According to DFT-r2SCAN, BaCa2MgRh (P4/mmm, #123) has an EFG tensor eigenvalue V_zz for Ba of 1.35 ×10²¹ V/m², an EFG asymmetry parameter η at the Ba site of 0.00, a modulus of the barium nuclear quadrupole coupling e²Qq/h of 7.72 MHz, a Ba NQR frequency ν_NQR (highest line) of 3.86 MHz, an EFG tensor eigenvalue V_zz for Ca of -4.67 ×10²¹ V/m² and an EFG asymmetry parameter η at the Ca site of 0.09. According to DFT-r2SCAN, Cu2Ag7 (I4/mmm) has an EFG tensor eigenvalue V_zz for Cu of -0.16 ×10²¹ V/m², an EFG asymmetry parameter η at the Cu site of 0.00, a modulus of the copper nuclear quadrupole coupling e²Qq/h of 0.875 MHz and a Cu NQR frequency ν_NQR (highest line) of 0.437 MHz. At the DFT-r2SCAN level, Nb2MoSb (Ama2) shows an EFG tensor eigenvalue V_zz for Mo of -1.09 ×10²¹ V/m², an EFG asymmetry parameter η at the Mo site of 0.51, a modulus of the molybdenum nuclear quadrupole coupling e²Qq/h of 0.582 MHz, a Mo NQR frequency ν_NQR (highest line) of 0.167 MHz, an EFG tensor eigenvalue V_zz for Sb of -2.64 ×10²¹ V/m² and an EFG asymmetry parameter η at the Sb site of 0.35. According to r2SCAN+U, USnCl6 (P-31c) has an EFG tensor eigenvalue V_zz for Sn of -0.45 ×10²¹ V/m², an EFG asymmetry parameter η at the Sn site of 0.00, an EFG tensor eigenvalue V_zz for Cl of 7.58 ×10²¹ V/m², an EFG asymmetry parameter η at the Cl site of 0.36, a modulus of the chlorine nuclear quadrupole coupling e²Qq/h of 15.0 MHz and a Cl NQR frequency ν_NQR (highest line) of 7.65 MHz. According to r2SCAN+U, Mn2Rh2O7 (Fd-3m, #227) has an EFG tensor eigenvalue V_zz for Mn of -1.43 ×10²¹ V/m², an EFG asymmetry parameter η at the Mn site of 0.00, a modulus of the manganese nuclear quadrupole coupling e²Qq/h of 11.4 MHz, a Mn NQR frequency ν_NQR (highest line) of 3.42 MHz, an EFG tensor eigenvalue V_zz for Rh of -3.69 ×10²¹ V/m² and an EFG asymmetry parameter η at the Rh site of 0.00. At the DFT-r2SCAN level, Ta4BC (P2/m, #10) shows an EFG tensor eigenvalue V_zz for B of 0.07 ×10²¹ V/m², an EFG asymmetry parameter η at the B site of 0.11, a modulus of the boron nuclear quadrupole coupling e²Qq/h of 0.064 MHz, a B NQR frequency ν_NQR (highest line) of 0.032 MHz, an EFG tensor eigenvalue V_zz for C of 0.09 ×10²¹ V/m² and an EFG asymmetry parameter η at the C site of 0.31. At the r2SCAN+rVV10 level, RbTlTe5 (Cm, #8) shows an EFG tensor eigenvalue V_zz for Rb of -1.84 ×10²¹ V/m², an EFG asymmetry parameter η at the Rb site of 0.24, a modulus of the rubidium nuclear quadrupole coupling e²Qq/h of 5.93 MHz, a Rb NQR frequency ν_NQR (highest line) of 2.99 MHz, an EFG tensor eigenvalue V_zz for Tl of -7.40 ×10²¹ V/m² and an EFG asymmetry parameter η at the Tl site of 0.96. At the DFT-r2SCAN level, La2ScAu4Al3 (P-4m2) shows an EFG tensor eigenvalue V_zz for La of 8.22 ×10²¹ V/m², a modulus of the lanthanum nuclear quadrupole coupling e²Qq/h of 40.9 MHz, a La NQR frequency ν_NQR (highest line) of 8.77 MHz, an EFG tensor eigenvalue V_zz for Sc of 4.11 ×10²¹ V/m² and an EFG asymmetry parameter η at the Sc site of 0.00. At the DFT-r2SCAN level, ScMg8Au6 (R-3, #148) shows an EFG tensor eigenvalue V_zz for Sc of 5.16 ×10²¹ V/m², an EFG asymmetry parameter η at the Sc site of 0.00, a modulus of the scandium nuclear quadrupole coupling e²Qq/h of 27.4 MHz and a Sc NQR frequency ν_NQR (highest line) of 5.88 MHz. At the DFT-r2SCAN level, NiCu3 (Imm2, #44) shows an EFG tensor eigenvalue V_zz for Ni of -0.45 ×10²¹ V/m², an EFG asymmetry parameter η at the Ni site of 0.31, a modulus of the nickel nuclear quadrupole coupling e²Qq/h of 1.75 MHz and a Ni NQR frequency ν_NQR (highest line) of 0.889 MHz. According to r2SCAN+rVV10, C5H6OS2 (P21/c, #14) has an EFG tensor eigenvalue V_zz for O of -12.4 ×10²¹ V/m², an EFG asymmetry parameter η at the O site of 0.32, a modulus of the oxygen nuclear quadrupole coupling e²Qq/h of 7.65 MHz and an O NQR frequency ν_NQR (highest line) of 2.25 MHz. According to r2SCAN+U, NiCr3(OH)6Cl2 (R-3m) has an EFG tensor eigenvalue V_zz for H of 3.76 ×10²¹ V/m², an EFG asymmetry parameter η at the H site of 0.02, a modulus of the hydrogen nuclear quadrupole coupling e²Qq/h of 0.260 MHz, a H NQR frequency ν_NQR (highest line) of 0.196 MHz, an EFG tensor eigenvalue V_zz for Cl of 1.46 ×10²¹ V/m² and an EFG asymmetry parameter η at the Cl site of 0.00. According to DFT-r2SCAN, SrZrRuO6 (P-31c, #163) has an EFG tensor eigenvalue V_zz for Sr of -2.74 ×10²¹ V/m², an EFG asymmetry parameter η at the Sr site of 0.00, a modulus of the strontium nuclear quadrupole coupling e²Qq/h of 20.2 MHz, a Sr NQR frequency ν_NQR (highest line) of 3.37 MHz, an EFG tensor eigenvalue V_zz for Zr of 4.62 ×10²¹ V/m² and an EFG asymmetry parameter η at the Zr site of 0.00. At the r2SCAN+rVV10 level, GaGeBr (Cmcm) shows an EFG tensor eigenvalue V_zz for Ga of -16.9 ×10²¹ V/m², an EFG asymmetry parameter η at the Ga site of 0.32, a modulus of the gallium nuclear quadrupole coupling e²Qq/h of 69.9 MHz, a Ga NQR frequency ν_NQR (highest line) of 35.5 MHz, an EFG tensor eigenvalue V_zz for Ge of -1.82 ×10²¹ V/m² and an EFG asymmetry parameter η at the Ge site of 0.24. At the r2SCAN+U+rVV10 level, CaMnInBr5 (C2/c, #15) shows an EFG tensor eigenvalue V_zz for Ca of -1.94 ×10²¹ V/m², an EFG asymmetry parameter η at the Ca site of 0.04, a modulus of the calcium nuclear quadrupole coupling e²Qq/h of 1.91 MHz, a Ca NQR frequency ν_NQR (highest line) of 0.410 MHz, an EFG tensor eigenvalue V_zz for Mn of -1.78 ×10²¹ V/m² and an EFG asymmetry parameter η at the Mn site of 0.39. According to DFT-r2SCAN, Y3Mg2In4 (C2/m, #12) has an EFG tensor eigenvalue V_zz for Mg of 1.48 ×10²¹ V/m², an EFG asymmetry parameter η at the Mg site of 0.10, a modulus of the magnesium nuclear quadrupole coupling e²Qq/h of 7.10 MHz and a Mg NQR frequency ν_NQR (highest line) of 2.13 MHz. At the r2SCAN+U level, BaCo2(PO4)2·H2O (C2, #5) shows an EFG tensor eigenvalue V_zz for Ba of 5.02 ×10²¹ V/m², an EFG asymmetry parameter η at the Ba site of 0.79, a modulus of the barium nuclear quadrupole coupling e²Qq/h of 28.7 MHz, a Ba NQR frequency ν_NQR (highest line) of 15.7 MHz, an EFG tensor eigenvalue V_zz for Co of -8.06 ×10²¹ V/m² and an EFG asymmetry parameter η at the Co site of 0.26. At the DFT-r2SCAN level, Ca3Ag4 (R-3) shows an EFG tensor eigenvalue V_zz for Ca of -0.85 ×10²¹ V/m², an EFG asymmetry parameter η at the Ca site of 0.62, a modulus of the calcium nuclear quadrupole coupling e²Qq/h of 0.835 MHz and a Ca NQR frequency ν_NQR (highest line) of 0.172 MHz. According to DFT-r2SCAN, CaY2Ge2 (P4/mbm, #127) has an EFG tensor eigenvalue V_zz for Ge of 11.1 ×10²¹ V/m², an EFG asymmetry parameter η at the Ge site of 0.12, a modulus of the germanium nuclear quadrupole coupling e²Qq/h of 52.6 MHz and a Ge NQR frequency ν_NQR (highest line) of 8.75 MHz. At the DFT-r2SCAN level, Na2HgF6 (Pnnm) shows an EFG tensor eigenvalue V_zz for Na of 0.23 ×10²¹ V/m², an EFG asymmetry parameter η at the Na site of 0.86, a modulus of the sodium nuclear quadrupole coupling e²Qq/h of 0.570 MHz and a Na NQR frequency ν_NQR (highest line) of 0.318 MHz. According to DFT-r2SCAN, La2Rh3Ir (R-3m, #166) has an EFG tensor eigenvalue V_zz for La of 1.42 ×10²¹ V/m², an EFG asymmetry parameter η at the La site of 0.00, a modulus of the lanthanum nuclear quadrupole coupling e²Qq/h of 7.07 MHz, a La NQR frequency ν_NQR (highest line) of 1.52 MHz, an EFG tensor eigenvalue V_zz for Rh of -9.49 ×10²¹ V/m² and an EFG asymmetry parameter η at the Rh site of 0.07. According to r2SCAN+U, Ag3NiPd3O8 (C2/m, #12) has an EFG tensor eigenvalue V_zz for Ni of 2.44 ×10²¹ V/m², an EFG asymmetry parameter η at the Ni site of 0.14, a modulus of the nickel nuclear quadrupole coupling e²Qq/h of 9.56 MHz and a Ni NQR frequency ν_NQR (highest line) of 4.80 MHz. According to r2SCAN+rVV10, NaLa2USe6 (R3, #146) has an EFG tensor eigenvalue V_zz for Na of 0.24 ×10²¹ V/m², an EFG asymmetry parameter η at the Na site of 0.00, a modulus of the sodium nuclear quadrupole coupling e²Qq/h of 0.592 MHz and a Na NQR frequency ν_NQR (highest line) of 0.296 MHz. According to DFT-r2SCAN, Y4NiSb (P21/m, #11) has an EFG tensor eigenvalue V_zz for Ni of 7.72 ×10²¹ V/m², an EFG asymmetry parameter η at the Ni site of 0.78, a modulus of the nickel nuclear quadrupole coupling e²Qq/h of 30.2 MHz and a Ni NQR frequency ν_NQR (highest line) of 16.6 MHz.